tetragonal Au8 Pd4 Sr1 in I4/mmm | DFT-r2SCAN | reflectance at 450 nm 48 % | reflectance at 550 nm 51 % | reflectance at 633 nm 54 % | reflectance at 650 nm 55 %
Rb5PdAuO2 in P4/mmm | r2SCAN+rVV10 | reflectance at 450 nm 11 % | reflectance at 550 nm 9 % | reflectance at 633 nm 18 % | reflectance at 650 nm 21 %
PdPt3Ge4 in Pm | DFT-r2SCAN | reflectance at 450 nm 52 % | reflectance at 550 nm 53 % | reflectance at 633 nm 50 % | reflectance at 650 nm 50 %
monoclinic Ba1 Br4 Y1 in C2/c | r2SCAN+rVV10 | reflectance at 450 nm 9 % | reflectance at 550 nm 8 % | reflectance at 633 nm 12 % | reflectance at 650 nm 15 %
tetragonal Cu1 Tc2 Zr3 in P4/mmm | DFT-r2SCAN | reflectance at 450 nm 55 % | reflectance at 550 nm 50 % | reflectance at 633 nm 48 % | reflectance at 650 nm 47 %
orthorhombic Al1 Ca1 Ga3 Ir1 in Pmma | DFT-r2SCAN | reflectance at 450 nm 59 % | reflectance at 550 nm 58 % | reflectance at 633 nm 55 % | reflectance at 650 nm 53 %
tetragonal La2 Ni4 Pd1 Sb3 in P$\bar{4}$m2 | DFT-r2SCAN | reflectance at 450 nm 41 % | reflectance at 550 nm 45 % | reflectance at 633 nm 46 % | reflectance at 650 nm 47 %
tetragonal In6 Ir1 in P4/mmm | DFT-r2SCAN | reflectance at 450 nm 72 % | reflectance at 550 nm 74 % | reflectance at 633 nm 76 % | reflectance at 650 nm 76 %
orthorhombic Ga8 Rh3 Tb3 in Immm | DFT-r2SCAN | reflectance at 450 nm 51 % | reflectance at 550 nm 51 % | reflectance at 633 nm 53 % | reflectance at 650 nm 53 %
cubic B1 Pt2 in Fm$\bar{3}$m | DFT-r2SCAN | reflectance at 450 nm 58 % | reflectance at 550 nm 56 % | reflectance at 633 nm 54 % | reflectance at 650 nm 55 %
cubic Mn1 Rh3 in Pm$\bar{3}$m | DFT-r2SCAN | reflectance at 450 nm 67 % | reflectance at 550 nm 71 % | reflectance at 633 nm 75 % | reflectance at 650 nm 75 %
tetragonal Ge3 Mg1 Rh4 Y2 in P$\bar{4}$m2 | DFT-r2SCAN | reflectance at 450 nm 53 % | reflectance at 550 nm 50 % | reflectance at 633 nm 49 % | reflectance at 650 nm 51 %
orthorhombic Ga3 Sn1 Sr1 in Imm2 | DFT-r2SCAN | reflectance at 450 nm 63 % | reflectance at 550 nm 59 % | reflectance at 633 nm 58 % | reflectance at 650 nm 58 %
tetragonal Al2 Fe1 Mn1 in P4/mmm | DFT-r2SCAN | reflectance at 450 nm 46 % | reflectance at 550 nm 51 % | reflectance at 633 nm 50 % | reflectance at 650 nm 51 %
tetragonal Co5 Mn2 Ti1 in I4/mmm | DFT-r2SCAN | reflectance at 450 nm 56 % | reflectance at 550 nm 52 % | reflectance at 633 nm 55 % | reflectance at 650 nm 57 %
Ti3RhGa2 in P4/mmm | DFT-r2SCAN | reflectance at 450 nm 50 % | reflectance at 550 nm 51 % | reflectance at 633 nm 54 % | reflectance at 650 nm 55 %